Calculated properties

baryte (barium sulphate) was studied in r2SCAN0, where its unit cell volume equals 344.4 Å³ and its number of formula units Z equals 4.
Within DFT (PBE), AlAgSSe (Cc) is found to have a unit cell volume of 375.0 Å³ and a number of formula units Z of 4.
Ni$_{2}$La$_{2}$Ca (Cmmm) was studied in DFT (PBEsol), where its unit cell volume equals 254.0 Å³, its number of formula units Z equals 2 and its volume per atom equals 25.40 Å³.
Within rVV10, C13H12N2O2 (P-1) is found to have a unit cell volume of 528.8 Å³, a number of formula units Z of 2 and a volume per atom of 9.117 Å³.
Y$_{3}$CS$_{2}$ (Immm) was studied in r2SCAN meta-GGA, where its unit cell volume equals 237.0 Å³ and its number of formula units Z equals 2.
Within r2SCAN+rVV10, Zr$_{5}$SrBa$_{4}$O$_{15}$ (Cmmm) is found to have a unit cell volume of 731.5 Å³ and a number of formula units Z of 2.
Within DFT (PBEsol), Li3MgCd4 (P-4m2) is found to have a unit cell volume of 147.8 Å³ and a number of formula units Z of 1.
Within SG4, Pd$_{4}$PtLa (Cmmm) is found to have a unit cell volume of 215.2 Å³ and a number of atoms in the cell of 12.
Within PET-MAD-S 1.6 (machine-learned potential), ZrTiSi (P4/nmm) is found to have a unit cell volume of 106.9 Å³, a number of atoms in the cell of 6 and a volume per atom of 17.82 Å³.
PtRb$_{2}$Ge$_{2}$ (P$\bar{3}$m1) was studied in DFT-LDA, where its unit cell volume (5 atoms) equals 193.1 Å³.
NiRaO$_{3}$ (R$\bar{3}$m) was studied in r2SCAN meta-GGA, where its unit cell volume (hexagonal axes) equals 603.0 Å³ and its number of formula units Z equals 9.
Within r2SCAN+D3(BJ), SbP5 (Cm) is found to have a unit cell volume of 257.6 Å³ and a number of atoms in the cell of 12.
Al$_{2}$Ag$_{3}$Te$_{4}$I (I$\bar{4}$m2) was studied in r2SCANh, where its unit cell volume equals 630.2 Å³, its number of atoms in the cell equals 20 and its volume per atom equals 31.51 Å³.
Within r2SCAN meta-GGA, HgSrO2 (R-3m) is found to have a unit cell volume (hexagonal axes) of 242.6 Å³ and a number of atoms in the cell of 12.
Within r2SCAN+rVV10, Hg$_{2}$Sb$_{3}$Br (C2/c) is found to have a unit cell volume (Z = 4) of 751.7 Å³.
Within r2SCAN+rVV10, NbAg$_{2}$RbSe$_{4}$ (Ama2) is found to have a unit cell volume of 944.3 Å³ and a number of atoms in the cell of 32.
Y$_{3}$Se$_{4}$ (Pm$\bar{3}$m) was studied in r2SCAN+rVV10, where its unit cell volume equals 184.5 Å³ and its number of atoms in the cell equals 7.
VNb$_{3}$Ta$_{2}$ (R$\bar{3}$m) was studied in mBEEF, where its unit cell volume (hexagonal axes, Z = 3) equals 309.2 Å³ and its volume per atom equals 17.18 Å³.
Within DFT (PBEsol), Sc$_{6}$S$_{2}$OSe$_{6}$ (Imm2) is found to have a unit cell volume of 879.9 Å³ and a number of formula units Z of 2.
Within HSE06 hybrid DFT, Al$_{3}$ZnSc$_{2}$ (R$\bar{3}$m) is found to have a unit cell volume (hexagonal axes, 18 atoms) of 320.2 Å³.
Within r2SCAN meta-GGA, Ba3CaNd8Pd4O20 (I4) is found to have a unit cell volume (72 atoms) of 1076 Å³.
WTiS$_{3}$Se (P3m1) was studied in GFN1-xTB (tight binding) (remark: doubtful: it relaxed to a cell whose proportions differ from the given one's by over 8%), where its unit cell volume (6 atoms) equals 103.6 Å³.
chalcopyrite cadmium silicon diphosphide was studied in r2SCAN+rVV10, where its unit cell volume equals 336.8 Å³, its number of atoms in the cell equals 16 and its volume per atom equals 21.05 Å³.
Ba2PdTeO6 (Fm-3m) was studied in r2SCAN meta-GGA, where its unit cell volume equals 569.2 Å³ and its number of formula units Z equals 4.